{"compound": "monoclinic SnSi2S6", "space_group": "C2/c", "system": "Mössbauer hyperfine parameters of 119Sn", "method": "r2SCAN", "Sn Mössbauer isomer shift with respect to CaSnO3 or SnO2 [mm/s]": 1.43, "quadrupole splitting ΔE_Q of Sn [mm/s]": 0.37, "zz component of the Sn electric-field-gradient tensor in its principal axis system [×10²¹ V/m²]": -4.38, "Sn-site field-gradient asymmetry parameter": 0.23}
{"compound": "tetragonal AuSnBi2", "space_group": "P4/nmm", "system": "Mössbauer hyperfine parameters of 119Sn", "method": "r2SCAN+rVV10", "Sn Mössbauer isomer shift with respect to CaSnO3 or SnO2 [mm/s]": 2.45}
{"compound": "La4SnAs2Se", "space_group": "P2/m", "system": "119Sn Mössbauer spectrum", "method": "r2SCAN+rVV10", "Sn Mössbauer isomer shift with respect to CaSnO3 or SnO2 [mm/s]": 2.08, "quadrupole splitting ΔE_Q of Sn [mm/s]": -0.55, "zz component of the Sn electric-field-gradient tensor in its principal axis system [×10²¹ V/m²]": 6.62, "Sn-site field-gradient asymmetry parameter": 0.19}
{"compound": "monoclinic Ti8Sn2Te", "space_group": "C2/m", "system": "Mössbauer hyperfine parameters of 119Sn", "method": "r2SCAN", "Sn Mössbauer isomer shift with respect to CaSnO3 or SnO2 [mm/s]": 1.57, "quadrupole splitting ΔE_Q of Sn [mm/s]": -0.27, "zz component of the Sn electric-field-gradient tensor in its principal axis system [×10²¹ V/m²]": 3.26, "Sn-site field-gradient asymmetry parameter": 0.18}
{"compound": "Y2IrSn", "space_group": "P4/mmm", "system": "119Sn Mössbauer spectrum", "method": "r2SCAN", "Sn Mössbauer isomer shift with respect to CaSnO3 or SnO2 [mm/s]": 2.10, "quadrupole splitting ΔE_Q of Sn [mm/s]": 1.41, "zz component of the Sn electric-field-gradient tensor in its principal axis system [×10²¹ V/m²]": -17.0, "Sn-site field-gradient asymmetry parameter": 0.00}
{"compound": "monoclinic Mg4SnSe6", "space_group": "Cc", "system": "Mössbauer hyperfine parameters of 119Sn", "method": "r2SCAN+rVV10", "Sn Mössbauer isomer shift with respect to CaSnO3 or SnO2 [mm/s]": 1.53, "quadrupole splitting ΔE_Q of Sn [mm/s]": 0.65, "zz component of the Sn electric-field-gradient tensor in its principal axis system [×10²¹ V/m²]": 6.82, "Sn-site field-gradient asymmetry parameter": 0.97}
{"compound": "monoclinic BaIn11Sn", "space_group": "C2/m", "system": "Mössbauer hyperfine parameters of 119Sn", "method": "r2SCAN", "Sn Mössbauer isomer shift with respect to CaSnO3 or SnO2 [mm/s]": 2.65, "quadrupole splitting ΔE_Q of Sn [mm/s]": 1.01, "zz component of the Sn electric-field-gradient tensor in its principal axis system [×10²¹ V/m²]": -11.6, "Sn-site field-gradient asymmetry parameter": 0.54}